Computed values

Within r2SCAN, lanthanum(III) molybdate (space group C2/c) is found to have a formation energy relative to the convex hull of 0.0 meV atom⁻¹, an energy of cohesion of 6.20 eV per atom and a calculated density of 4.87 g cm⁻³. As measured, it has a density of 4.77 g/cm³ (given as specific gravity). Within r2SCAN+U, Ca3MnO4 (space group C2/m) is found to have a formation energy relative to the convex hull of 20 meV atom⁻¹ and a calculated density of 3.81 g cm⁻³. protactinium molybdenum sulfide (PaMo6S8) (space group R-3) was studied in r2SCAN, where its formation energy relative to the convex hull equals 0.0 meV atom⁻¹, its energy of cohesion equals 5.27 eV per atom, its calculated density equals 6.49 g cm⁻³ and its formation energy with SOC equals -1.016 eV per atom. C14H12O8Zn2 (space group I41/a) was studied in r2SCAN+rVV10, where its formation energy relative to the convex hull equals 132 meV atom⁻¹, its energy of cohesion equals 5.09 eV per atom and its calculated density equals 2.21 g cm⁻³. Within r2SCAN+U, Mn3La2Sb3O14 (space group C2/m) is found to have a formation energy relative to the convex hull of 46 meV atom⁻¹, a calculated density of 6.14 g cm⁻³ and a formation energy with SOC of -2.309 eV per atom. Within r2SCAN+rVV10, rubidium thallium gallium bromide (Rb2TlGaBr4) (space group P2/m) is found to have a formation energy relative to the convex hull of 96 meV atom⁻¹, an energy of cohesion of 2.94 eV per atom, a calculated density of 4.34 g cm⁻³ and a formation energy with SOC of -1.296 eV per atom. NaSr2TcH6 (space group Fm-3m) was studied in r2SCAN, where its formation energy relative to the convex hull equals 0.0 meV atom⁻¹, its energy of cohesion equals 3.03 eV per atom and its calculated density equals 4.17 g cm⁻³. Within r2SCAN, cesium rubidium neptunium oxide (Cs2Rb3NpO6) (space group C2/m) is found to have a formation energy relative to the convex hull of 13 meV atom⁻¹, an energy of cohesion of 4.23 eV per atom, a calculated density of 5.34 g cm⁻³ and a formation energy with SOC of -2.182 eV per atom.